Computed values

FePd5Se (P4/mmm) by DFT (r2SCAN) → g(EF) 0.57 per eV per atom